Calculated properties

According to Boltzmann transport at a constant relaxation time (r2SCAN's bands fitted to HSE06's, with spin-orbit coupling), rhombohedral Cu3Au3Ta2Te8 (#160) (temperature: 600, bands: hse06, doping: 19) has a S (p = 10¹⁹ cm⁻³, T = 600 K, constant τ) of 354 μV/K, a hole conductivity effective mass at 600 K and a carrier concentration of 10¹⁹ cm⁻³ of 0.52 m0, a Fermi surface complexity factor at a hole concentration of 10¹⁹ cm⁻³ and 600 K of 1.9, a peak thermoelectric power factor (PF) for holes at 600 K with a constant relaxation time of 10 fs of 18.2 μW/(cm K²), a doping-optimized p-type power factor along the most favorable axis at 600 K for a 10 fs scattering time of 20.0 μW/(cm K²) and a peak σS² along the most favourable axis relative to σS² along the least favourable axis at equal p-type doping (600 K) of 1.4.